DFT results

Formula  Space group  Functional  Result
orthorhombic CH₄O₂N₂  #19  r2SCAN+D4  conventional cell volume (Z = 4) 288.7 Å³
orthorhombic Y₂AlSi₂  #71  r2SCAN+SOC  cell volume V 203.6 Å³; number of formula units Z 2; volume per atom 20.36 Å³
hexagonal LaIr₅  #191  vdW-DF-C09  cell volume 105.1 Å³; number of formula units Z 1
monoclinic MgB₂O₄ (magnesium metaborate)  #15  r2SCAN+rVV10  volume of the unit cell 217.2 Å³; number of atoms in the cell 28